Calculated properties

Crystal & Symmetry & Functional & Result \\
\hline
Ac3MnGa2O9 & C2/m & r2SCAN+U & effective mass of electrons along the crystallographic b axis 0.60 m₀; m$_{e}$* at 13° from the ab-plane normal 0.78 m₀; electron effective mass at 13° from the a axis 1.3 m₀ \\
3R-TaS2 & R3m & r2SCAN+rVV10 & ab-plane effective electron mass 1.4 m₀; electron effective mass along c 7.2 m₀ \\
Rb3Ac(AsO4)2 & P-3m1 & r2SCAN & ab-plane effective electron mass 0.44 m₀; electron effective mass along c 0.42 m₀ \\
Na$_{3}$La$_{2}$PuS$_{6}$ & C2/m, No. 12 & r2SCAN+rVV10 & effective mass of electrons along the crystallographic b axis 10 m₀; effective electron mass at 4° to the [10−1] direction 34 m₀ \\
CsBiZnTe$_{3}$ & Cmcm, No. 63 & r2SCAN+rVV10 & electron effective mass along c 0.045 m₀; electron effective mass along the a axis 0.81 m₀ \\
C$_{19}$H$_{13}$N$_{5}$O$_{2}$ & Cc, No. 9 & r2SCAN+rVV10 & m$_{e}$* at 5° from c 17 m₀; effective mass of electrons at an angle of 5° to the normal of the (100) plane 45 m₀ \\
C$_{3}$H$_{8}$NO$_{5}$P & P2$_{1}$/c, No. 14 & r2SCAN+rVV10 & electron effective mass along c 4.7 m₀; effective mass of electrons along the crystallographic b axis 16 m₀ \\
RbBeInCl$_{4}$ & P2$_{1}$/m, No. 11 & r2SCAN+rVV10 & effective mass of electrons along the crystallographic b axis 1.5 m₀; m$_{e}$* at 4° from the ab-plane normal 1.8 m₀; electron effective mass at 4° from the a axis 4.8 m₀ \\
Gd$_{3}$OsO$_{7}$ & Amm2, No. 38 & r2SCAN & electron effective mass along the a axis 0.52 m₀; effective mass of electrons along the crystallographic b axis 2.1 m₀; electron effective mass along c 3.2 m₀ \\
K$_{2}$U$_{3}$O$_{8}$(TeO$_{3}$)$_{2}$ & P-1, No. 2 & r2SCAN & effective mass of electrons along the crystallographic b axis 14 m₀ \\
double perovskite IrZnLa$_{2}$O$_{6}$ & - & r2SCAN & m$_{e}$* at 13° from c 1.6 m₀; effective mass of electrons at an angle of 13° to the normal of the (100) plane 4.4 m₀; effective mass of electrons along the crystallographic b axis 9.5 m₀ \\
CsCrP$_{2}$S$_{7}$ & C2, No. 5 & r2SCAN & effective mass of electrons along the crystallographic b axis 2.0 m₀; effective mass of electrons at an angle of 11° to the normal of the (100) plane 28 m₀ \\
Er$_{5}$Mo$_{2}$O$_{12}$ & C2, No. 5 & r2SCAN+U & electron effective mass at 3° from the a axis 1.9 m₀; effective mass of electrons along the crystallographic b axis 3.0 m₀; m$_{e}$* at 3° from the ab-plane normal 8.8 m₀ \\
SrPb$_{2}$PuO$_{6}$ & C2/m, No. 12 & r2SCAN & electron effective mass along c 8.2 m₀; effective mass of electrons along the crystallographic b axis 11 m₀; electron effective mass m* parallel to the reciprocal axis a* 24 m₀ \\
KLiCuBr$_{4}$ & P-1, No. 2 & r2SCAN+rVV10 & effective electron mass at 4° to the [111] direction 4.8 m₀; effective electron mass at 5° to the [10−1] direction 34 m₀; effective electron mass at 16° to the [1−10] direction 48 m₀ \\
Ti$_{2}$Ni$_{2}$GaSb & I-42d, No. 122 & r2SCAN & ab-plane effective electron mass 0.92 m₀; electron effective mass along c 1.1 m₀ \\
Cs$_{3}$Tl$_{3}$PbBr$_{8}$ & R-3m, No. 166 & r2SCAN+rVV10 & ab-plane effective electron mass 0.42 m₀; electron effective mass along c 1.1 m₀ \\
NiCr$_{2}$TiO$_{6}$ & R3, No. 146 & r2SCAN+U & ab-plane effective electron mass 6.5 m₀; electron effective mass along c 5.7 m₀ \\
CsAlP$_{2}$Se$_{6}$S & C2, No. 5 & r2SCAN+rVV10 & effective mass of electrons at an angle of 16° to the normal of the (100) plane 0.33 m₀; effective mass of electrons along the crystallographic b axis 1.1 m₀; m$_{e}$* at 16° from c 3.2 m₀ \\
CuCoTeO$_{6}$ & Pc, No. 7 & r2SCAN+U & m$_{e}$* at 4° from the ab-plane normal 3.1 m₀; electron effective mass at 4° from the a axis 4.6 m₀; effective mass of electrons along the crystallographic b axis 28 m₀ \\
Na$_{14}$Al$_{4}$O$_{13}$ & P2$_{1}$/c, No. 14 & r2SCAN & effective mass of electrons along the crystallographic b axis 0.43 m₀; effective mass of electrons at an angle of 4° to the normal of the (100) plane 0.45 m₀; m$_{e}$* at 4° from c 0.46 m₀ \\
C10H12CdN10O4S2 & P21/c & r2SCAN+rVV10 & electron effective mass at 6° from the a axis 11 m₀; m$_{e}$* at 6° from the ab-plane normal 27 m₀ \\
CsMnBr3 & P63/mmc & r2SCAN+U+rVV10 & ab-plane effective electron mass 2.5 m₀; electron effective mass along c 17 m₀ \\
Rb$_{2}$PbSnBi$_{2}$ & P3m1, No. 156 & r2SCAN+rVV10 & ab-plane effective electron mass 0.34 m₀; electron effective mass along c 0.39 m₀ \\